Simulation summary

Within r2SCAN meta-GGA, Hf$_3$Sn [P6$_3$/mmc, No. 194] is found to have a cell volume (Z = 2) of 171.7 Å³.
Within r2SCAN meta-GGA, AlAu$_2$BaGe [F222, No. 22] is found to have a volume of the unit cell (Z = 4) of 461.7 Å³.
Within r2SCAN+rVV10, Tm2PbTe [I41/amd] is found to have a unit cell volume (16 atoms) of 459.4 Å³.
H$_2$Rh$_2$Zn [Imm2, No. 44] was studied in DFT (PBEsol), where its unit cell volume (10 atoms) equals 89.90 Å³ and its volume per atom equals 8.990 Å³.
Within r2SCAN meta-GGA, B$_3$NiY$_2$ [Pmmm, No. 47] is found to have a cell volume V of 161.0 Å³ and a number of formula units Z of 2.
Within DFT (PBE), hexagonal cadmium telluride is found to have a unit-cell volume (Z = 2) of 143.6 Å³.
Within HSEsol, AgLiTe$_4$Tl$_2$ [I$\bar{4}$2m, No. 121] is found to have a unit cell volume (Z = 2) of 481.4 Å³.
C$_{18}$H$_{14}$N$_4$O$_2$ [P$\bar{1}$, No. 2] was studied in r2SCAN+rVV10, where its volume of the unit cell equals 341.6 Å³, its number of atoms in the cell equals 38 and its volume per atom equals 8.990 Å³.
NaSb [F$\bar{4}$3m, No. 216] was studied in PBE+D3, where its volume of the unit cell equals 324.3 Å³ and its number of atoms in the cell equals 8.
Within r2SCAN meta-GGA, Fe$_8$Ni [P6$_3$/mmc, No. 194] is found to have a cell volume V (36 atoms) of 427.0 Å³ and a volume per atom of 11.86 Å³.
PbTe$_2$Zn [R$\bar{3}$m, No. 166] was studied in vdW-DF-cx, where its unit cell volume (hexagonal axes) equals 343.8 Å³, its number of atoms in the cell equals 12 and its volume per atom equals 28.65 Å³.
Hf4Fe4Cu2Rh2AlIn3 [Fmm2] was studied in DFT (PBEsol) (remark: not the ground state), where its volume of the unit cell equals 967.0 Å³ and its number of atoms in the cell equals 64.